First-principles data

Compound  Space group  System  Method  Remark  Result
cubic palladium indium boride Pd6In2B  Fm-3m  -  r2SCAN  -  Vzz(Pd) -3.04 ×10²¹ V/m²; EFG asymmetry parameter η at the Pd site 0.00; magnitude of e²qQ/h at the Pd site 48.6 MHz; highest pure quadrupole resonance frequency of palladium 14.6 MHz; Vzz(In) 0.00 ×10²¹ V/m²; Vzz(B) 0.00 ×10²¹ V/m²
post-perovskite MgGeO3  Cmcm  V_O, site 8f at 0 0.37 0.56, in the growth that favours it most  r2SCAN with HSE06 band edges  further charges may be stable  formation energy for EF in the middle of the band gap 0.79 eV
Cs5AgF6  C2/m  -  HSE06  -  computed band gap 4.95 eV
trigonal barium vanadium fluoride BaV2F6  P-31m  -  r2SCAN+U  -  elastic constant C11 80.9 GPa; elastic constant C12 54.7 GPa; elastic constant C13 56.8 GPa; elastic constant C33 81.4 GPa; elastic constant C44 29.5 GPa; elastic constant C15 8.4 GPa
tetragonal zirconium rhodium silicide Zr4RhSi  I422  -  r2SCAN  -  Zr 4d orbital occupancy per atom 3.1; normalized first moment of the occupied Zr 4d projected density of states about EF -1.67 eV; Rh 4d orbital occupancy per atom 8.3; normalized first moment of the occupied Rh 4d projected density of states about EF -3.25 eV; Si 3p orbital occupancy per atom 3.0; normalized first moment of the occupied Si 3p projected density of states about EF -3.04 eV
rhombohedral lead bismuth sulfide PbBi6S10  R-3m  -  r2SCAN+rVV10  -  Vzz(Pb) -2.03 ×10²¹ V/m²; EFG asymmetry parameter η at the Pb site 0.00
Ce2N2Te  I4/mmm  -  r2SCAN  -  mean Bader effective charge QB of Ce 1.97 e; mean Bader effective charge QB of N -1.43 e; mean Bader effective charge QB of Te -1.09 e
cubic Tm3Ni6Al2 intermetallic  Im-3m  -  r2SCAN  -  L* value 85; CIELAB red-green coordinate a* -2; colour coordinate b* 10; chroma C* 10